Simulation summary

[r²SCAN] BaSn2S3 (C2/c): average S-site bond length (2 nearest neighbors) = 2.574 Å